First-principles data

1. tetragonal TiRhAl5 (P4/mmm, tetragonal): r2SCAN bulk elastic modulus 124 GPa
2. tetragonal ordered Hf0.5Zr0.5In (P4/mmm, tetragonal): r2SCAN elastic shear modulus 58.1 GPa, Young's modulus (Y) 147 GPa, Poisson's ratio ν 0.26, density 9.58 g/cm³, hydrostatic bulk modulus 104 GPa, universal anisotropic index 0.68